DFT results

Ni3Cu3Sn2 [R3m] by PET-OMat-S (machine-learned potential) -> volume of the unit cell (hexagonal axes) 326.5 Å³, number of atoms in the cell 24
Cd3Cu2O5 [Immm] by r²SCAN -> volume of the unit cell 237.9 Å³, number of formula units Z 2
Li2RhIn [F-43m] by LDA -> volume of the unit cell (Z = 4) 233.3 Å³
Sc2InGaN4 [P3m1] by PET-OMAD-S (machine-learned potential) -> volume of the unit cell 110.2 Å³, number of formula units Z 1
Ca2LaMn2O7 [Cmcm] by r²SCAN+U -> volume of the unit cell 569.8 Å³, number of atoms in the cell 48
TiCuZn2 [P4/mmm] by r²SCAN+rVV10 -> volume of the unit cell (4 atoms) 56.20 Å³, volume per atom 14.05 Å³
GeSi3 [R3m] by GGA-PBE -> volume of the unit cell (hexagonal axes) 255.4 Å³, number of formula units Z 3
BaSrHfZrO6 [P4/nmm] by GGA-PBEsol -> volume of the unit cell 284.7 Å³, number of formula units Z 2
CsMgAgTe2 [Cmme] by optPBE-vdW -> volume of the unit cell 743.6 Å³, number of formula units Z 4, volume per atom 37.18 Å³
TaF4 (tantalum(IV) fluoride) [Fmmm] by vdW-DF2 -> volume of the unit cell (20 atoms) 279.3 Å³
Zn3HgS3Te [Amm2] by HSE -> volume of the unit cell (16 atoms) 376.3 Å³
Bi6Cu3S10I [Pnma] by PBE0 -> volume of the unit cell 1939 Å³, number of formula units Z 4